Within r2SCAN, AlCaGe (Pnma) is found to have a unit cell volume (Z = 4) of 260.6 Å³.